{"compound": "orthorhombic La₂TiO₅ (100) covered by tetragonal TmOI (001)", "method": "r2SCAN+rVV10", "W_sep [J m⁻²]": 0.42, "minimum interfacial distance [Å]": 3.34, "interfacial dipole [eV]": 0.31}